First-principles data

[HSE06 with spin-orbit coupling where it matters, averaged at 300 K, over all directions] Cd₂Zn₃InGa₄As₅S₅ [Pmm2, #25], carriers: holes: mean hole mass in HSE06 = 0.24 mₑ
[HSE06 with spin-orbit coupling where it matters, averaged at 300 K, over all directions] Cu₂AlBTe₄ [I-4, #82]: mean hole mass in HSE06 = 0.44 mₑ
[HSE06 with spin-orbit coupling where it matters, averaged at 300 K, over all directions] CuMgInTe3 [Cm]: mean hole mass in HSE06 = 0.48 mₑ